DFT results

r2SCAN gives In₄GaBP₆ (C222, no. 21) (remark: without LO-TO splitting) a highest phonon wavenumber at q = 0 (without LO–TO splitting) of 550 cm^-1. r2SCAN+rVV10 gives 1L-Bi₂Te₂Se/1L-SnS (remark: unreliable, as it has next to no gap) an interlayer binding energy of 17.74 meV/Å^2, a vdW gap width of 3.404 Å and an interface dipole of 0.067 eV. r2SCAN predicts that Nb₄Ru₅Zn (P4/mmm, no. 123) has a real part of the dielectric function at 633 nm of 14 and an imaginary part of the relative permittivity at 633 nm of 31. r2SCAN predicts that AgBi₃O₂(PO₄)₂ (P1, no. 1) has an elastic shear modulus of 27.1 GPa, a modulus of elasticity of 70.7 GPa, a Poisson ratio (ν) of 0.30, a mass per unit volume of 7.03 g cm⁻³, a bulk modulus of elasticity of 56.7 GPa and an elastic anisotropy (universal index) of 2.3. PBEsol predicts that Ti2TaMo3 (Cmmm) (+1% uniaxial strain along [100]) has a calculated energy band gap of 0.0 eV. r2SCAN gives Mn₁₁Ge₈ (Pnma, no. 62) a Mn 3d projected DOS at the Fermi level (states/eV per Mn atom) of 0.55, a Ge 4s projected DOS at the Fermi level (states/eV per Ge atom) of 0.064 and a Ge 4p projected DOS at the Fermi level (states/eV per Ge atom) of 0.16. r2SCAN+rVV10 predicts that InGa₃Te₄ (P6₃mc, no. 186) has a bulk modulus of 25 GPa. r2SCAN predicts that γ-MoNi₃ (temperature: 600 K) (remark: metallic, and in good metals electrons carry most of the heat; by r2SCAN, their part is 34 W/(m K) at 300 K; the lattice part leaves out scattering by electrons, so may be too high) has a κ_L of 8.7 W/(m K), an isotope-pure lattice thermal conductivity (LTC) of 9.3 W/(m K), a phonon thermal conductivity for a grain size of 100 nm of 7.5 W/(m K), a thermal diffusivity due to phonons of 2.5 mm²/s, an isochoric volumetric heat capacity of 3.51 MJ/(m³ K) and a heat-capacity-weighted anharmonic linewidth (% of frequency) of 1.3. r2SCAN gives a (103)-oriented surface of Au₂ZnAl₂ (Pmmn, no. 59) (remark: perhaps lowered by a distortion) a surface formation energy of 1.1 J m⁻². r2SCAN+rVV10 gives P63/mmc Pr(0001) on R3m MoS2(0001) (remark: this method failed a lab check: work of separation) a W_sep of 1.48 J m⁻². r2SCAN gives Sr3Ru4Sn4 (I-43m) an absorption cross section per particle volume (C_abs/V) for a small sphere immersed in water, 400 to 700 nm of 16 μm²/μm³ and an absorption cross section per particle volume (C_abs/V) for a small sphere immersed in water, 700 to 1350 nm of 7.2 μm²/μm³. r2SCAN+SOC gives Fe₂RhSi (F-43m, no. 216) a spin-only magnetisation of 1.23 T. r2SCAN+rVV10 predicts that CuGeO₃ (C2/m, no. 12) (temperature: 600 K) has a median group velocity v_g of the heat carriers in the direction of maximum thermal conductivity of 2.7 km s⁻¹ and a median relaxation time of heat-carrying phonons along the highest-κ direction of 4.0 ps. r2SCAN predicts that Zr₂VZn (P4/mmm, no. 123) has a formation energy from the elements of -0.2 eV/atom. r2SCAN+rVV10 gives C₁₂HNF₁₀ (C2, no. 5) a mean C Bader volume of 7.8 Å^3, a mean H Bader volume of 3.9 Å^3, a mean N Bader volume of 12.7 Å^3 and a mean F Bader volume of 14.7 Å^3. r2SCAN gives CuInO(PO₄) (Pnma, no. 62) (temperature: 600 K) an isochoric volumetric heat capacity of 3.10 MJ/(m³ K).